First-principles data

| formula | space group | method | splitting of the top two valence bands [eV] |
|---|---|---|---|
| C₁₂H₁₇NO₄S | P2₁, No. 4 | r²SCAN+rVV10 | 0.00 |
| RbNbSBr₄ | C2, No. 5 | r²SCAN+rVV10 | 0.02 |
| K₃LuP₂ | Ibam, No. 72 | r²SCAN+rVV10 | 0.32 |
| Cs₄PmAc₃S₈ | R-3m, No. 166 | r²SCAN+rVV10 | 0.00 |
| RaAg₂GeS₄ | I-42m, No. 121 | DFT-r2SCAN | 1.17 |
| C4H14ClErO9 | C2/c | r²SCAN+rVV10 | 0.03 |
| SrLaReN₄ | P2₁/m, No. 11 | DFT-r2SCAN | 0.02 |
| C₁₂H₁₆N₄O₆S | P2₁, No. 4 | r²SCAN+rVV10 | 0.00 |
| C₅H₁₁Cl₂N₃ | P2₁, No. 4 | r²SCAN+rVV10 | 0.00 |
| FrBi(CO3)2 | C2/c | DFT-r2SCAN | 0.00 |
| RbPmSe2 | R-3m | r²SCAN+rVV10 | 0.00 |
| layered double perovskite Cs₄CdSb₂Cl₁₂ | - | r²SCAN+rVV10 | 0.16 |
| Li2SrSiO4 | P3121 | DFT-r2SCAN | 0.00 |
| BaMg₂Ga₂N₄ | Cm, No. 8 | DFT-r2SCAN | 0.00 |
| RbH₃As₄O₁₂ | P1, No. 1 | DFT-r2SCAN | 0.03 |
| langasite-type Ba₃Zn₃(TeO₆)(PO₄)₂ | - | DFT-r2SCAN | 0.00 |